First-principles data

Pm-3m ScPt(110) on I222 Ag2BaSnSe4(010) / r²SCAN+rVV10 with HSE06 band edges (remark: this method failed a lab check: a barrier's change between two metals on one substrate) / n-type SBH 0.307 eV / p-type SBH 0.566 eV
InTe(110) [Fm-3m] deposited on CuAlTe2(110) [I-42d] / r²SCAN+rVV10 with HSE06 band edges (remark: this method failed a lab check: a barrier's change between two metals on one substrate) / n-type SBH 1.39 eV / p-type SBH 0.720 eV
Ti on a GaN(000-1) substrate / r²SCAN with HSE06 band edges (remark: this method failed its lab check) / n-type SBH 0.43 eV / p-type SBH 2.72 eV [experiment: Ti on GaN: Schottky barrier for electrons = 0.59 eV (n-type, capacitance-voltage), Schottky barrier for holes = 2.3 eV (chemically cleaned, air-exposed surface, SXPS)]
Ni2In on a 3C-SiC(100) substrate / r²SCAN with HSE06 band edges (remark: this method failed its lab check) / n-type SBH 0.81 eV / p-type SBH 1.41 eV
P4/mmm TiAlN2(001) [rock salt (100)] on C2/c Y2SiO5(10-1) / r²SCAN+rVV10 with HSE06 band edges (remark: this method failed a lab check: a barrier's change between two metals on one substrate) / n-type SBH 1.92 eV / p-type SBH 4.64 eV
Na(110) [Im-3m] deposited on Ge(110) [Fd-3m], fit 2 / r²SCAN+rVV10 with HSE06 band edges (remark: this method failed a lab check: a barrier's change between two metals on one substrate) / n-type SBH 0.794 eV / p-type SBH -0.123 eV
VB on InAlAs2(001) / r²SCAN with HSE06 band edges (remark: this method failed its lab check) / n-type SBH 0.62 eV / p-type SBH 0.74 eV
I4/mmm Y2BiO2(001) on Fm-3m BaO(100) / r²SCAN+rVV10 with HSE06 band edges (remark: this method failed a lab check: a barrier's change between two metals on one substrate) / n-type SBH -0.110 eV / p-type SBH 3.34 eV
ReO3 on a diamond(111) substrate / r²SCAN with HSE06 band edges (remark: this method failed its lab check) / n-type SBH 4.08 eV / p-type SBH 1.22 eV
Fe3Al2Si4(001) [Cmcm] deposited on ZrSe3(101) [P21/m] / r²SCAN+rVV10 with HSE06 band edges (remark: this method failed a lab check: a barrier's change between two metals on one substrate) / n-type SBH 0.74 eV / p-type SBH 0.21 eV
TaS2(0001) [P63/mmc] deposited on Cu2O(111) [Pn-3m] / r²SCAN+rVV10 with HSE06 band edges (remark: this method failed a lab check: a barrier's change between two metals on one substrate) / n-type SBH 1.09 eV / p-type SBH 0.86 eV
YAu on a GaN(0001) substrate / r²SCAN with HSE06 band edges (remark: this method failed its lab check) / n-type SBH 1.16 eV / p-type SBH 1.99 eV